With r2SCAN+rVV10, we obtain for La4AgSe2S [P2/m] a wavelength of the dip in R(λ) of 530 nm and a reflectance at the dip minimum of 16 %.